Calculated properties

compound, symmetry, experiment, functional, E_form [eV per atom]
PbS, P63/mmc, "PbS (cubic, Fm-3m): formation enthalpy -98.3 kJ/mol (298 K)", DFT-LDA, -0.57